Lu2S (#129)
functional: PBEsol
conventional cell volume: 134.6 Å³
number of atoms in the cell: 6

TcCu2CsCl8 (#12)
functional: r²SCAN+U+rVV10
volume of the conventional unit cell (24 atoms): 617.0 Å³
volume per atom: 25.71 Å³

α-AgMgSb
functional: r²SCAN
conventional cell volume: 1076 Å³
number of atoms in the cell: 48
volume per atom: 22.41 Å³

krutaite (CuSe2)
functional: r²SCAN
unit cell volume: 230.5 Å³
number of atoms in the cell: 12
volume per atom: 19.21 Å³

VCsO3 (#57)
functional: r²SCAN+rVV10
unit cell volume (20 atoms): 373.0 Å³
volume per atom: 18.65 Å³

Ga3AlAs4 (Cm)
functional: SevenNet-0+D3(BJ) (machine-learned potential)
unit-cell volume: 366.5 Å³
number of atoms in the cell: 16

ZnCdCs2P2 (#187)
functional: MS2
unit cell volume: 183.6 Å³
number of formula units Z: 1

FeTh2BaAs6 (#11)
functional: r²SCAN
unit cell volume (Z = 2): 491.0 Å³

AgPt (#227)
functional: HSE06
unit-cell volume: 512.5 Å³
number of formula units Z: 16

Ni2AgIO6 (#146)
functional: r²SCAN
remark: not the ground state
volume of the conventional unit cell (hexagonal axes): 345.5 Å³
number of atoms in the cell: 30

Ti2Cr2C3 (R-3m)
functional: HSE06
remark: doubtful: a missing or small moment may come from starting with too little spin, or none
unit-cell volume (hexagonal axes): 209.9 Å³
number of atoms in the cell: 21
volume per atom: 9.996 Å³

AgSb2Cl12 (#2)
functional: r²SCAN+D3(BJ)
cell volume V: 388.6 Å³
number of atoms in the cell: 15

Eu2O5 (#164)
functional: PBE
unit cell volume: 101.6 Å³
number of formula units Z: 1

Sn2Al4Ni5 (#164)
functional: r²SCAN
cell volume: 151.7 Å³
number of atoms in the cell: 11
volume per atom: 13.79 Å³

Pd4Rh4Ge (#139)
functional: r²SCAN
cell volume V (Z = 2): 257.8 Å³
volume per atom: 14.32 Å³

CsNbN2 (Fd-3m)
functional: r²SCAN
volume of the unit cell: 703.4 Å³
number of atoms in the cell: 32

PbCd2MgSSe3 (#6)
functional: r²SCAN+SOC
cell volume: 229.2 Å³
number of atoms in the cell: 8

NbSc2KO6 (#12)
functional: MACE-MPA-0 (machine-learned potential)
cell volume: 521.5 Å³
number of atoms in the cell: 40
volume per atom: 13.04 Å³

Y4Sb2AsS (#10)
functional: r²SCAN+rVV10
cell volume (Z = 1): 208.2 Å³

CuPd5Co2 (#139)
functional: GAM
unit-cell volume (Z = 2): 234.3 Å³

HfO2 (#62)
functional: r²SCAN+rVV10
unit-cell volume: 137.5 Å³
number of formula units Z: 4

AuMoZr2 (#225)
functional: PBEsol
conventional cell volume: 296.5 Å³
number of atoms in the cell: 16

BaCdSe2O6 (R-3)
functional: SevenNet-0+D3(BJ) (machine-learned potential)
cell volume (hexagonal axes): 501.2 Å³
number of formula units Z: 3
volume per atom: 16.71 Å³

Cu2WBr6 (R-3)
functional: r²SCAN+rVV10
cell volume V (hexagonal axes, 27 atoms): 682.6 Å³
volume per atom: 25.28 Å³

HfSeH2 (#31)
functional: r²SCAN
volume of the conventional unit cell (Z = 2): 95.77 Å³

BeC2O4 (#140)
functional: r²SCAN+rVV10
unit cell volume (Z = 4): 311.1 Å³

ottemannite Sn2S3 (#62)
functional: HSE06+D3
unit-cell volume (20 atoms): 446.0 Å³

NaAsTe2 (C2)
functional: r²SCAN+rVV10
volume of the unit cell (16 atoms): 481.0 Å³
volume per atom: 30.06 Å³

BaSi(PO4)N (P3221)
functional: r²SCAN+rVV10
conventional cell volume: 343.7 Å³
number of atoms in the cell: 24
volume per atom: 14.32 Å³

CuMg2InS4 (I-42m)
functional: r²SCAN
unit cell volume (16 atoms): 351.0 Å³

Al2MnMoGe2 (#5)
functional: r²SCAN
cell volume V: 175.0 Å³
number of atoms in the cell: 12

AlCu (#221)
functional: EAM (force field)
cell volume V (2 atoms): 27.99 Å³